r2SCAN with spin–orbit coupling run on tetragonal Co2AlGe (P4/mmm) finished: mL(Co) with spins along the a direction = 0.020 μB